First-principles data

## In₃Sn (111) surface [Pm3̄m], 5.4 Å film
LDA (VWN) results
remark: doubtful
density of states within about 0.2 eV of the Fermi level: 0.413 states/eV per atom

## In₂Cu₃SnSb₃ [Cm]
vdW-DF-cx results
density of states within about 0.2 eV of the Fermi level: 0.458 states/eV per atom

## CoCuAuNi2 [P4mm]
DFT-PBEsol results
density of states within about 0.2 eV of the Fermi level: 0.995 states/eV per atom
spin polarisation near the Fermi level: -56.19 %
largest spin moment on one atom: 1.791 μB

## Ti₅WRu₆ (001) surface [Immm], 12.9 Å film
DFT (LDA) results
density of states within about 0.2 eV of the Fermi level: 0.654 states/eV per atom

## Sr2HfZrP4 [P2/m]
DFT-HSE06 results
density of states within about 0.2 eV of the Fermi level: 0.059 states/eV per atom

## L11 PtCu [R-3m]
OFR2 results
density of states within about 0.2 eV of the Fermi level: 0.429 states/eV per atom
mean Fermi velocity: 7.349 10⁵ m/s

## Hf₂TaC₃ [P3̄m1]
DFT-PBEsol results
density of states within about 0.2 eV of the Fermi level: 0.235 states/eV per atom
shear modulus (Hill average): 213.7 GPa
Young's modulus (Hill average): 511.3 GPa
elastic constant C11: 557.0 GPa
elastic constant C12: 132.7 GPa
elastic constant C13: 152.7 GPa

## FeCo₄Ni [P6/mmm], on the lattice of FeCo4Pt
DFT-r2SCAN results
density of states within about 0.2 eV of the Fermi level: 0.778 states/eV per atom
spin polarisation near the Fermi level: -63.28 %
largest spin moment on one atom: 3.074 μB
orbital moment of the most magnetic element: 0.063 μB

## Pd₃InSn (100) surface [C2/m], 14.6 Å film
DFT-HSE06 results
density of states within about 0.2 eV of the Fermi level: 0.282 states/eV per atom

## Y₆Ga₂Al (101̄0) surface [P6̄2m], 20.2 Å film
HSE12s results
density of states within about 0.2 eV of the Fermi level: 1.027 states/eV per atom

## TiAl3 [P4/mmm]
BEEF-vdW results
density of states within about 0.2 eV of the Fermi level: 0.782 states/eV per atom
mean Fermi velocity: 3.846 10⁵ m/s

## In₃SiSn₄ [Cmmm]
MS2 results
remark: doubtful: the k-mesh, or the interpolation on it, may be too coarse
density of states within about 0.2 eV of the Fermi level: 0.438 states/eV per atom

## TaMo₅ [C2/m]
WC results
density of states within about 0.2 eV of the Fermi level: 0.511 states/eV per atom

## ZrTi₂Ag [P4/mmm]
vdW-DF-C09 results
density of states within about 0.2 eV of the Fermi level: 0.882 states/eV per atom
mean Fermi velocity: 2.421 10⁵ m/s

## In₅Al [C2/m], on the lattice of In5Sn
DFT-PBEsol results
density of states within about 0.2 eV of the Fermi level: 0.460 states/eV per atom
Drude plasma energy (mean over directions): 10.01 eV
resistivity times mean free path, ρλ (mean over directions): 7.496 10⁻¹⁶ Ω m²

## Ba₂Ag₃Se₂S₂ [I4/mmm]
DFT-r2SCAN results
density of states within about 0.2 eV of the Fermi level: 0.219 states/eV per atom

## Mg3YTe4 [Cmmm], +2% biaxial strain in the (001) plane
WC results
density of states within about 0.2 eV of the Fermi level: 0.377 states/eV per atom

## Mo4Ru [I4/m]
HISS results
density of states within about 0.2 eV of the Fermi level: 0.680 states/eV per atom

## TiPt₂Se₆ [P3̄m1], at 4 GPa
rVV10 results
density of states within about 0.2 eV of the Fermi level: 0.303 states/eV per atom

## Fe2InB2 [Cmmm], on the lattice of Fe2AlB2
rMS-RPBEl results
density of states within about 0.2 eV of the Fermi level: 0.293 states/eV per atom
spin polarisation near the Fermi level: -1.83 %
largest spin moment on one atom: 1.407 μB

## FeGe2 [I4/mcm], +1% uniaxial strain along [100]
DFT-r2SCAN results
remark: doubtful: the average over energy may be far from the value at the Fermi level itself, and can even change the other way
density of states within about 0.2 eV of the Fermi level: 0.395 states/eV per atom

## MgTaCu₄ [F4̄3m]
MS0 results
density of states within about 0.2 eV of the Fermi level: 0.636 states/eV per atom

## Pd₂AgSb [Fm3̄m]
DFT-r2SCAN results
density of states within about 0.2 eV of the Fermi level: 0.452 states/eV per atom
mean Fermi velocity: 6.961 10⁵ m/s
Drude plasma energy (mean over directions): 6.315 eV
resistivity times mean free path, ρλ (mean over directions): 10.20 10⁻¹⁶ Ω m²

## TaMoC2 [P-6m2], +4.5% shear strain between [0001] and [11-20]
DFT-HSE06 results
density of states within about 0.2 eV of the Fermi level: 0.368 states/eV per atom
mean Fermi velocity: 4.972 10⁵ m/s

## Ga₄AlN₄As [I4̄m2], at 10 GPa
DFT (LDA) results
density of states within about 0.2 eV of the Fermi level: 0.081 states/eV per atom

## ScZrRuIr (110) surface [F4̄3m], 6.8 Å film
DFT-PBEsol results
remark: doubtful
density of states within about 0.2 eV of the Fermi level: 0.783 states/eV per atom

## MgLuNi₂P₂ [P3̄m1], on the lattice of MgLaNi2P2
optB88-vdW results
density of states within about 0.2 eV of the Fermi level: 0.625 states/eV per atom

## MnFeGe [P6₃/mmc]
PBEsol+SOC results
density of states within about 0.2 eV of the Fermi level: 0.753 states/eV per atom
largest spin moment on one atom: 2.273 μB
largest orbital moment on one atom, in size: 0.016 μB

## Al₄AsS₃ [I4/mmm]
rVV10 results
density of states within about 0.2 eV of the Fermi level: 0.332 states/eV per atom

## NbRu₃ [Pmm2]
DFT-HSE06 results
density of states within about 0.2 eV of the Fermi level: 0.796 states/eV per atom
mean Fermi velocity: 4.485 10⁵ m/s

## BaVCoP₂ [I4̄m2], on the lattice of SrVCoP2
DFT-PBEsol results
density of states within about 0.2 eV of the Fermi level: 0.835 states/eV per atom
spin polarisation near the Fermi level: 21.49 %
largest spin moment on one atom: 0.302 μB

## TiSn2Se6 [C2/m]
r2SCAN+rVV10 results
density of states within about 0.2 eV of the Fermi level: 0.113 states/eV per atom